TiPd₉Sb₂ in P4/mmm, no. 123, antimony-121 Mössbauer spectra; r2SCAN; isomer shift at Sb nuclei (InSb standard) 0.84 mm/s; e²qQ for Sb -0.90 mm/s; principal component of the electric field gradient at the antimony site 2.06 ×10²¹ V/m²; η of the EFG at Sb 0.00
YRuSb in Pnma, no. 62, antimony-121 Mössbauer spectra; r2SCAN; isomer shift at Sb nuclei (InSb standard) 2.47 mm/s; e²qQ for Sb -2.44 mm/s; principal component of the electric field gradient at the antimony site 5.57 ×10²¹ V/m²; η of the EFG at Sb 0.27